Crystal; Space group; System; Theory; Change in net magnetisation [μ_B]
MgHg3S4; P-43m; neutral Mg vacancy, Mg-rich; r2SCAN+rVV10; 0.0
gillespite (BaFeO10Si4); -; neutral oxygen vacancy defect (Vac_O), Wyckoff site 8f, x = 0.53, y = 0.47, z = 0.25, O-rich chemical potential; r2SCAN+U; 0.0
X1-LSO; -; neutral silicon vacancy defect (Vac_Si), Si-rich limit; r2SCAN meta-GGA; 0.0
wolframite-type nickel molybdate; -; neutral oxygen vacancy defect (Vac_O), Wyckoff position 4g (0.28, 0.39, 0.43), O-rich limit; r2SCAN+U; 0.0
CeHf7O16; P1; neutral Ce vacancy, Ce-rich; r2SCAN meta-GGA; 0.0
Ba3O7Ti2; Fmm2; neutral titanium vacancy defect (Vac_Ti), Ti-rich limit; r2SCAN meta-GGA; 0.0
BaMn2O9P2; C2; neutral oxygen vacancy defect (Vac_O), O-rich growth, Wyckoff site 2b at x = 0, y = 0.68, z = 0.5; r2SCAN+U; 2
As4GeTe7; P-3m1; neutral tellurium vacancy defect (Vac_Te), Te-rich growth, Wyckoff site 1b at x = 0, y = 0, z = 0.5; r2SCAN+rVV10; 0.0
GeHf3O8; P-43m; neutral germanium vacancy defect (Vac_Ge), Ge-rich limit; r2SCAN meta-GGA; 0.0
barium triselenide (BaSe3); P-42_1m; neutral selenium vacancy defect (Vac_Se), Se-rich growth conditions, 2c site at fractional coordinates (0, 0.5, 0.17); r2SCAN+rVV10; 0.0
beta-lead(II) oxide; -; neutral lead vacancy defect (Vac_Pb), Pb-rich limit; r2SCAN+rVV10; 0.0